Simulation summary

Ca2IrC [P4/mmm]
functional: DFT-r2SCAN
average interband contribution to Im(ε) in the 800–2500 nm range: 8.4

Be2PN3 [Cmc21]
functional: r2SCAN+rVV10
net spin moment: 0.00 μ_B/atom

ZrNi₄Zn [No. 216]
functional: DFT-r2SCAN
√⟨u²⟩ per Cartesian component for Zr at 0 K: 0.036 Å
√⟨u²⟩ per Cartesian component for Ni at 0 K: 0.041 Å
√⟨u²⟩ per Cartesian component for Zn at 0 K: 0.046 Å

KRuRhAs₂ [No. 119]
functional: DFT-r2SCAN
spectral width of the hyperbolic regime: 0.04 eV
average interband contribution to Im(ε) in the 800–2500 nm range: 5.3